Calculated properties

At the DFT (PBEsol) level, MnRuBi2P2 (manganese ruthenium bismuth phosphide) [Pm, #6] (remark: doubtful: it relaxed to a cell whose proportions differ from the given one's by over 8%; another spin order may be lower) shows a total magnetic moment of 0.77 μB/formula unit. According to r2SCAN+rVV10, BrCaPSn [R3m, #160] has a magnetic moment of 0.00 μB/formula unit. At the DFT (PBEsol) level, the Fe-Pt-Ni compound Fe2Pt3Ni3 [P-4m2, #115] (remark: another spin order may be lower) shows a total spin moment per formula unit of 9.61 μB. At the r2SCAN+rVV10 level, Tl3CeY2Te6 (thallium cerium yttrium telluride) [C2/m, #12] shows a magnetic moment per formula unit of 0.00 μB. According to r2SCAN+U, BiCoO3 (bismuth cobaltite) [Cc, #9] has a total magnetic moment of 0.00 μB/formula unit. At the r2SCAN+D4 level, SbBO2F2 [P4bm] shows a total magnetic moment per formula unit of 0.00 Bohr magnetons. According to r2SCAN+rVV10, Cu2O(SO4) (copper oxysulfate) [C2/m, #12] (remark: in its own antiferromagnetic order) has a net magnetic moment of 0.00 μB per formula unit. At the r2SCAN meta-GGA level, GeSiSe3 [Imma] shows a magnetic moment of 0.00 μB per formula unit.